[r²SCAN] orthorhombic FeCo2B (Pnma, No. 62), temperature: 600 K: median mean free path of heat-carrying phonons = 12 nm, median phonon group velocity (heat-carrying modes) = 3.3 km/s, median heat-carrier lifetime = 3.4 ps
[r²SCAN] orthorhombic Ca3MoN3 (Cmcm, No. 63): molybdenum electric field gradient (Vzz) = 23.4 ×10²¹ V/m², η of the EFG at Mo = 0.68, magnitude of the Mo quadrupole coupling constant = 12.4 MHz, highest ν_NQR(Mo) = 3.47 MHz
[rVV10] rhombohedral C (carbon) (R-3m, No. 166), shear strain of +3.6% between the [1-100] and [11-20] directions (remark: doubtful: the cell may not be fully relaxed): strain energy = 15.58 meV/atom, shear component of the stress tensor = 15.18 GPa
[r²SCAN] triclinic TbCoSn2 (P-1, No. 2), Mössbauer signal from 119Sn nuclei: mean IS (vs. CaSnO3 or SnO2) = 1.81 mm/s
[r²SCAN] orthorhombic CaFe2SiC (Cmcm, No. 63): modulus of elasticity in shear = 66.5 GPa, modulus of elasticity = 167 GPa, Poisson's ratio = 0.26, theoretical density = 4.71 g cm⁻³, hydrostatic bulk modulus = 113 GPa, elastic anisotropy index Aᵁ = 1.3
[r²SCAN] rhombohedral EuTi(BO3)2 (R-3, No. 148): μ0M = 0.74 T
[r2SCAN+rVV10] orthorhombic SrCaZnBi2 (Cmc2_1, No. 36): upper bound to the double-well depth of the polar distortion = 38.7 meV/atom, energy of the nonpolar reference structure relative to the polar phase = 38.7 meV/atom
[r²SCAN] SrAuIn (Pnma): resistivity × MFP, worst axis = 36.2 ×10⁻¹⁶ Ω m²
[PBEsol + spin-orbit coupling] rhombohedral HfTiN2 (R-3m, No. 166): ħω_ph at 50% of cumulative ρ(77 K) = 21 meV
[r2SCAN+U] Rb2Mn(HPO4)(H2PO4)F2 (P21): calculated minimum direct energy gap = 2.09 eV
[r2SCAN+rVV10] BiSbTe (Pnma), at 600 K: median mean free path of heat-carrying phonons = 5.6 nm, median phonon group velocity (heat-carrying modes) = 1.2 km/s, median heat-carrier lifetime = 5.3 ps
[r2SCAN+rVV10] monoclinic Hg4GeS6 (Cc, No. 9): theoretical density = 6.82 g cm⁻³, decomposition energy (negative if stable) = 18 meV/atom, cohesive energy = 2.58 eV/atom [experiment: density = 6.88 g/cm³ (low-temperature monoclinic)]
[HSE06 + spin-orbit coupling] tetragonal CuGaSnSe4 (I-4, No. 82), p-type conduction: maximum power factor divided by relaxation time at 300 K with a Seebeck coefficient magnitude of at least 100 μV/K = 9.6 ×10¹⁰ W/(m K² s)
[r²SCAN] InPO4 (Cmmm) (remark: doubtful: two programs disagree under PBEsol): lowest zone-center optical phonon frequency (negative if imaginary) = -139.0 cm⁻¹
[r2SCAN+U] (10-10)-oriented trigonal BiCoSeO6 surface (P-31c, No. 163), terminated by Co (out of CoSe), with half a plane of O, half a plane of O, Se (out of CoSe) and Bi2O4 beneath: change in distance of the outermost Co atoms from the slab midplane on relaxation = -0.26 Å
[r²SCAN] tetragonal MgAg2Bi (P4/mmm, No. 123): magnesium electric field gradient (Vzz) = 0.89 ×10²¹ V/m², η of the EFG at Mg = 0.00, magnitude of the Mg quadrupole coupling constant = 4.27 MHz, highest ν_NQR(Mg) = 1.28 MHz, silver electric field gradient (Vzz) = -6.92 ×10²¹ V/m², η of the EFG at Ag = 0.00